{"compound": "PO2", "space_group": "Fm-3m", "method": "DFT (PBE)", "conventional cell volume (Z = 4) [Å³]": 109.0, "volume per atom [Å³]": 9.082}
{"compound": "Ba3Ag2Te6", "space_group": "Imm2", "method": "r2SCAN+rVV10", "conventional cell volume (Z = 4) [Å³]": 1461}
{"compound": "Hf4AuHgC2", "space_group": "P-6m2", "method": "LAK", "conventional cell volume [Å³]": 138.7, "number of atoms in the cell": 8, "volume per atom [Å³]": 17.34}
{"compound": "TaMoNb4W10", "space_group": "Amm2", "method": "DFT (PBEsol)", "conventional cell volume [Å³]": 516.7, "number of formula units Z": 2}